{"formula": "yttrium trichloride", "sg": "Pm-3m", "xc": "PET-MAD-S 1.6 (machine-learned potential)", "cell volume V (4 atoms) [Å³]": 146.5}
{"formula": "BaUO3", "sg": "Pnma", "xc": "r²SCAN", "cell volume V [Å³]": 345.0, "number of formula units Z": 4, "volume per atom [Å³]": 17.25}
{"formula": "KSn2Sb2", "sg": "R-3m", "xc": "r²SCAN", "cell volume V (hexagonal axes, Z = 3) [Å³]": 510.0}
{"formula": "Hf2TiPt2NiAl3", "sg": "Amm2", "xc": "HSE06", "cell volume V [Å³]": 292.5, "number of atoms in the cell": 18}
{"formula": "SrZn2Sb2", "sg": "P-3m1", "xc": "PET-OMat-S (machine-learned potential)", "cell volume V (Z = 1) [Å³]": 139.8, "volume per atom [Å³]": 27.96}
{"formula": "CrV16O41", "sg": "Pmm2", "xc": "r²SCAN+U+rVV10", "cell volume V [Å³]": 709.9, "number of formula units Z": 1}
{"formula": "cubic perovskite BaFeO3", "xc": "BLYP", "cell volume V [Å³]": 65.18, "number of formula units Z": 1}
{"formula": "TaCo6Al5", "sg": "Cmmm", "xc": "PBEsol", "cell volume V (24 atoms) [Å³]": 283.2}
{"formula": "HfZrO4", "sg": "I-4m2", "xc": "r²SCAN", "cell volume V (12 atoms) [Å³]": 169.2, "volume per atom [Å³]": 14.10}
{"formula": "Hf3ZrCl8", "sg": "Cm", "xc": "MACE-MPA-0+D3(BJ) (machine-learned potential)", "remark": "doubtful: it relaxed to a cell whose proportions differ from the given one's by over 8%", "cell volume V (24 atoms) [Å³]": 543.6}
{"formula": "Ti4WCu3", "sg": "P4/mmm", "xc": "PBEsol", "cell volume V (Z = 1) [Å³]": 116.1}
{"formula": "CrPd12Sb3", "sg": "P4/mmm", "xc": "r²SCAN", "cell volume V (16 atoms) [Å³]": 254.6, "volume per atom [Å³]": 15.91}
{"formula": "Cs3RbTl2Cl10", "sg": "Pmm2", "xc": "PBEsol", "cell volume V [Å³]": 561.2, "number of formula units Z": 1, "volume per atom [Å³]": 35.08}
{"formula": "Ti2VSiP5", "sg": "Pmn21", "xc": "r²SCAN+rVV10", "cell volume V (36 atoms) [Å³]": 493.2, "volume per atom [Å³]": 13.70}
{"formula": "Mg2WRh3", "sg": "P4/mmm", "xc": "MACE-MPA-0 (machine-learned potential)", "cell volume V [Å³]": 91.51, "number of formula units Z": 1}
{"formula": "Tl2PbCl6", "sg": "P-3m1", "xc": "HSE06", "cell volume V (Z = 1) [Å³]": 295.9}
{"formula": "NiPtO4", "sg": "P2/m", "xc": "r²SCAN+rVV10", "cell volume V (Z = 1) [Å³]": 63.42, "volume per atom [Å³]": 10.57}
{"formula": "Na2CaMgF6", "sg": "P21/c", "xc": "r²SCAN", "cell volume V (Z = 2) [Å³]": 252.0, "volume per atom [Å³]": 12.60}
{"formula": "PbZn3TeSe3", "sg": "Pm", "xc": "PBEsol", "cell volume V (8 atoms) [Å³]": 209.8, "volume per atom [Å³]": 26.23}
{"formula": "Ga2NI", "sg": "P3m1", "xc": "rVV10", "cell volume V (Z = 4) [Å³]": 360.7, "volume per atom [Å³]": 22.55}
{"formula": "Pb4O2SBr2", "sg": "C2/m", "xc": "r²SCAN+rVV10", "cell volume V (Z = 2) [Å³]": 454.1}
{"formula": "Ni3Bi4", "sg": "C2/m", "xc": "r²SCAN", "cell volume V (14 atoms) [Å³]": 301.8}
{"formula": "HfNb3Co8", "sg": "P3m1", "xc": "r²SCAN", "cell volume V (12 atoms) [Å³]": 157.8}
{"formula": "HfRuSn", "sg": "P-62m", "xc": "r²SCAN", "cell volume V (9 atoms) [Å³]": 165.2}